Compound; Space group; System; Theory; Remark; Result
FeCo4Ga; C2/m; -; DFT-r2SCAN; -; "shear modulus G 86.2 GPa; Young's modulus 223 GPa; Poisson coefficient 0.29; crystal density 8.71 g/cm^3; bulk modulus of elasticity 180 GPa; A^U 2.5"
tetragonal MnFePb2; P4/mmm, no. 123; -; PET-OMat-S (machine-learned potential); doubtful: it relaxed to a cell whose proportions differ from the given one's by over 8%; frequency of the lowest Γ-point optical mode (negative values denote imaginary frequencies) -51.39 cm^-1
ZnSnxSi1−xAs2 (x = 0.625); I-42d, no. 122; substitutionally disordered alloy; r²SCAN+rVV10; -; "ΔE_mix 10.9 meV/atom; regular-solution coefficient of the mixing energy 0.186 eV per shared site; crystal density 5.29 g/cm^3; V/V_Vegard − 1 0.0 %"
Ta2Sn3S2Se8; P3m1; -; r²SCAN+SOC; -; DOS within ~0.4 eV of E_F 0.301 states/eV per atom
monoclinic Mg3Zr2TiN6; C2/m, no. 12; -; HSE06 + spin-orbit coupling; -; 900 K thermoelectric power (TEP) without doping -364 uV/K
tetragonal NiPtAl2; P4/mmm, no. 123; -; optB88-vdW; -; frequency of the lowest Γ-point optical mode (negative values denote imaginary frequencies) 77.64 cm^-1
orthorhombic Ga3AlPAs3; Amm2, no. 38; +0.75% isotropic strain within the (001) plane; DFT-HSE06; -; "a 4.011 angstrom; cell length b 8.020 angstrom; c-axis lattice parameter 11.18 angstrom; crystal density 4.543 g/cm^3; ⟨d_NN⟩ 2.423 angstrom; minimum distance from Ga to its nearest neighbors 2.399 angstrom"
monoclinic Sr3CaCu2O6; Cm, no. 8; temperature: 600 K; DFT-r2SCAN; -; "phonon frequency at 50% of cumulative κ_lat (grain size 100 nm) 83 cm^-1; phonon frequency at 90% of cumulative κ_lat (grain size 100 nm) 249 cm^-1"